Computed values

## monoclinic Mg2Sr2As3 [C2/m]
a photodiode's simulation (drift-diffusion, with HSE06's gap and AMSET on r2SCAN's bands) results
photodiode 3 dB bandwidth: 1.31 GHz
η × f_3dB: 1.31 GHz
saturation current density J_sat: 117.8 A/cm²
QE (λ = 670 nm): 100 %